First-principles data

Ca2HgO3 [Immm] by BLYP -> volume of the conventional unit cell (Z = 2) 179.8 Å³
KNpF₆ [Fm3̄m, no. 225] by r2SCAN meta-GGA -> volume of the conventional unit cell 835.5 Å³, number of atoms in the cell 32
La₂Sc₂BiSb [I4mm, no. 107] by HSEsol -> volume of the conventional unit cell 340.8 Å³, number of formula units Z 2
c-boron phosphide by HSE06 hybrid DFT -> volume of the conventional unit cell (Z = 4) 92.64 Å³